DFT (r2SCAN) predicts that CuTi₂O₁₀P₂ in P2₁/c (temp. 600 K) has a lattice thermal conductivity (k_L) of 2.3 W/mK, a κ_L (isotopically pure) of 2.3 W/mK, a κ_L at 100 nm grain size of 2.1 W/mK, a lattice heat diffusivity of 0.75 mm²/s, an isochoric heat capacity per unit volume of 3.08 MJ/(m³ K) and a heat-capacity-weighted anharmonic linewidth (% of frequency) of 4.9.
MS2 predicts that SrBa₂SeO₆ in Fm3̄m (lattice fixed to that of Ba₂CaSeO₆) has a calculated bandgap of 3.7 eV.
DFT (PBEsol) predicts that the point defect Sb_Fe in intermetallic FeIr₃ in Pm3̄m (sublattice concentration 1/8) (remark: doubtful) has an average DOS within approximately ±0.4 eV of the Fermi level of 1.114 states/eV per atom, a spin polarisation of the electronic states near the Fermi level of 8.91 %, a net magnetic moment of the simulation cell (spin only) of 2.556 Bohr magnetons and a largest single-site spin moment (m_max) of 2.405 Bohr magnetons.
DFT (PBEsol) gives molybdenum zirconium nitride (MoZr₅N₅) in C2/m an atomic volume of 12 A^3/atom.
r2SCAN+U gives potassium protactinium vanadium oxide (KPaVO₄) in Imma a first-neighbor distance r(Pa–O) of 2.10 angstrom, a first-neighbor distance r(V–O) of 2.19 angstrom and a first-neighbor distance r(K–O) of 2.44 angstrom.
r2SCAN+rVV10 gives the ScAuSn(110)/CuInS₂(110) interface a W_sep of 1.45 J/m², a shortest interatomic distance across the interface of 2.43 angstrom and an interface dipole of -0.595 eV.
DFT (r2SCAN) gives intermetallic FeCu₂Al₂ in I4/mmm (spin-paired calculation) a calculated bandgap of 0.0 eV.
DFT (r2SCAN) gives intermetallic La₂Co₂Al in Immm (remark: without LO-TO splitting) a highest optical phonon frequency at Γ of 323 1/cm.
r2SCAN with HSE06 band edges predicts that the Hf₃Si₂/H-terminated diamond(100) interface (remark: this method failed its lab check) has an E_c − E_F at the interface of 4.87 eV and an E_F − E_v at the interface of 0.43 eV.
hybrid DFT (HSE06) gives rubidium protactinium oxide (Rb₃PaO₄) in Cmmm a calculated E_g (direct) of 3.86 eV, a calculated E_g^SOC of 3.73 eV and a calculated SOC-corrected minimum direct gap of 3.73 eV.
r2SCAN with HSE06 band edges gives the point defect Vac_V in α-V₂Zn₂O₇ (Δμ at the growth limit of lowest defect ΔH_f) (remark: further charges may be stable) an energy of formation for net charge +1 with the electron chemical potential at the VBM of 4.39 eV, an energy of formation for net charge 0 with the electron chemical potential at the VBM of 5.65 eV, an energy of formation for net charge -1 with the electron chemical potential at the VBM of 7.58 eV, an energy of formation for net charge -2 with the electron chemical potential at the VBM of 10.35 eV, an energy of formation for net charge -3 with the electron chemical potential at the VBM of 13.48 eV and an energy of formation for net charge -4 with the electron chemical potential at the VBM of 17.46 eV.
r2SCAN with HSE06 band edges gives As on P's site in MnP4 in Cc (site 4a at 0.2 0.25 0.44) a zero-phonon transition energy for hole capture by the q = -1 defect of 1.32 eV, a lattice relaxation energy for hole capture by the -1 charge state of 0.38 eV, a mean phonon energy E_ph for capture of a hole by the -1 charge state of 38 meV, a lower-bound Huang-Rhys factor for capture of a hole by the defect with charge -1 of 10.0 and a photoluminescence peak energy for radiative recombination of a valence-band hole with the defect in charge state -1 of 0.95 eV.
r2SCAN+rVV10 gives C₁₄H₂₀Co₃N₂₂O₁₀ in P1̄ a Bader volume averaged over Co sites of 9.1 Å³, a Bader volume averaged over C sites of 7.6 Å³, a Bader volume averaged over O sites of 16.2 Å³, a Bader volume averaged over N sites of 12.5 Å³ and a Bader volume averaged over H sites of 5.7 Å³.
DFT (r2SCAN) predicts that a (001)-oriented surface of iron titanium oxide (FeTi₂O₅) in Cmcm (5.0-Å-thick slab) has a CBM depth below vacuum of 3.1 eV.
HSE12 gives potassium rhodium selenide (KRhSe₂) in R3m (+3% equibiaxial strain in (0001), other strain components zero) a min. optical phonon freq. at Γ (imag. as negative) of 87.26 1/cm.
r2SCAN+rVV10 gives BiCaS₂F in P4/nmm an electron eff. mass (ab plane) of 0.13 m₀ and an electron effective mass along c of 10 m₀.